Within r²SCAN, La3Al2 intermetallic [Imm2] is found to have a cell volume (Z = 2) of 292.9 Å³.
Ga4NP3 [P-4m2] was studied in SevenNet-l3i5+D3(BJ) (machine-learned potential), where its volume of the unit cell (Z = 1) equals 140.6 Å³.
Within r²SCAN, SrRu2O6 (strontium ruthenium oxide) [P-31m] is found to have a volume of the conventional unit cell (9 atoms) of 123.8 Å³.
Within GFN1-xTB (tight binding), anatase TiO2 [I41/amd] is found to have a volume of the conventional unit cell of 122.1 Å³ and a number of formula units Z of 4.
Co2GaB (cobalt gallium boride) [Amm2] was studied in r²SCAN, where its cell volume equals 158.6 Å³, its number of atoms in the cell equals 16 and its volume per atom equals 9.910 Å³.
IrPtSi2 (iridium platinum silicide) [Pmc21] was studied in HSE, where its cell volume (8 atoms) equals 115.7 Å³.
Within GGA-PBEsol, MoCo5Pt6 intermetallic [Immm] is found to have a volume of the conventional unit cell (Z = 2) of 317.0 Å³.
Within r²SCAN, alpha-Ta2C [P-3m1] is found to have a unit cell volume (3 atoms) of 41.43 Å³.
Within GGA-PBEsol, CuMgPI [Pmm2] is found to have a volume of the conventional unit cell (Z = 1) of 99.90 Å³ and a volume per atom of 24.97 Å³.
BaSnZnSb2 (barium tin zinc antimonide) [Cmc21] was studied in GGA-PBEsol, where its volume of the conventional unit cell (20 atoms) equals 600.6 Å³.
NaSbTe2 [R-3m] was studied in r²SCAN, where its volume of the unit cell (hexagonal axes) equals 380.3 Å³, its number of formula units Z equals 3 and its volume per atom equals 31.69 Å³.
Within MACE-MPA-0 (machine-learned potential), LiHfRhSn intermetallic [F-43m] is found to have a unit cell volume (Z = 4) of 263.9 Å³.